Calculated properties

Compound & Space group & Functional & Remark & Result \\
\hline
Tm4Ni13C4 & Cmmm & r2SCAN & - & electronic density of states at the Fermi level N(E_F) 0.47 per eV per atom \\
CuGePS & #160 & r2SCAN + SOC & The undoped crystal's own electrons and holes change the coefficient by 10 μV/K or more up to 10¹⁹ per cm³ at 300 K, up to 10²⁰ at 600 K and up to 10²⁰ at 900 K, and the second set's often at heavier doping and lower temperature too. Those values, of which some even have their sign reversed, hang on the gap, and on giving electrons and holes the same relaxation time. r2SCAN usually makes a gap too narrow. HSE06 gives these bands a gap of 0.63 eV & thermopower S (undoped, T = 300 K) -80 μV K⁻¹; thermopower S (undoped, T = 600 K) -79 μV K⁻¹; thermopower S (undoped, T = 900 K) -84 μV K⁻¹ \\